Calculated properties

KCu6P2 [P4/mmm]; r2SCAN meta-GGA; atomic volume 16.3 A^3/atom
YbZr4S8 [R-3m]; r2SCAN meta-GGA; 5d orbital population per Yb atom (occupied states) 1.8; 4f orbital population per Yb atom (occupied states) 13.7; mean energy of the filled ytterbium 4f states measured from the Fermi level -0.52 eV; 4d orbital population per Zr atom (occupied states) 2.7; 3p orbital population per S atom (occupied states) 4.6; mean energy of the filled sulfur 3p states measured from the Fermi level -4.09 eV